Computed values

We ran r2SCAN+rVV10 on ZrC2N4 (space group C2/c) and found that its theoretical density is 4.32 g/cm^3, its energy relative to competing phases is 52 meV atom⁻¹ and its cohesive energy (E_coh) is 6.42 eV atom⁻¹.
We ran DFT-r2SCAN on Ti4Rh4SnSb3 (space group P-43m) and found that its theoretical density is 7.90 g/cm^3, its energy relative to competing phases is 20 meV atom⁻¹, its cohesive energy (E_coh) is 5.14 eV atom⁻¹ and its total density of states (TDOS) at EF is 0.67 per eV per atom.